- Sc3Tl2InTe6 (C2/m): r2SCAN+rVV10 volume of the unit cell 739.8 Å³, number of atoms in the cell 24
- monoclinic LuCd4O(BO3)3 (Cm, No. 8): vdW-DF3-opt2 volume of the unit cell (36 atoms) 424.8 Å³
- orthorhombic Na2CuAs (Cmcm, No. 63): PET-MAD-S 1.6 (machine-learned potential) volume of the unit cell (Z = 4) 329.5 Å³
- hexagonal Ga2AlP3 (P6_3mc, No. 186): DFT (PBEsol) volume of the unit cell (12 atoms) 242.7 Å³, volume per atom 20.22 Å³
- tetragonal YNi2B2C (I4/mmm, No. 139): DFT (PBEsol) volume of the unit cell 126.7 Å³, number of atoms in the cell 12
- monoclinic CaPu2Br6 (C2/m, No. 12): r2SCAN+rVV10 volume of the unit cell (18 atoms) 576.5 Å³
- Na2Li2Ca4SbAsP2 (Pm): DFT (PBEsol) volume of the unit cell 309.1 Å³, number of atoms in the cell 12
- cubic Cu3GaN (Pm-3m, No. 221): DFT (PBE) volume of the unit cell 63.30 Å³, number of formula units Z 1
- monoclinic Ga2Al3P2Sb3 (Cm, No. 8): PET-OMat-S (machine-learned potential) volume of the unit cell (20 atoms) 522.7 Å³
- rhombohedral Bi2TiAlO6 (R3, No. 146): MACE-MPA-0 (machine-learned potential) volume of the unit cell (hexagonal axes, Z = 3) 361.7 Å³, volume per atom 12.06 Å³
- B3 AlAs: r2SCAN meta-GGA volume of the unit cell (8 atoms) 182.9 Å³
- orthorhombic Zr3Zn (Pmmm, No. 47): r2SCAN-L volume of the unit cell 82.84 Å³, number of atoms in the cell 4
- orthorhombic InAlAs2 (Pna2_1, No. 33): r2SCAN meta-GGA volume of the unit cell 406.9 Å³, number of atoms in the cell 16
- Lu7Y8RuO16(O2)8 (Cm): PBE0 volume of the unit cell 1198 Å³, number of formula units Z 2
- monoclinic Ti3Ni4P4 (Pm, No. 6): r2SCAN meta-GGA volume of the unit cell (Z = 1) 143.9 Å³
- rhombohedral ZnAlAsSe (R3m, No. 160): BEEF-vdW volume of the unit cell (hexagonal axes, 12 atoms) 286.4 Å³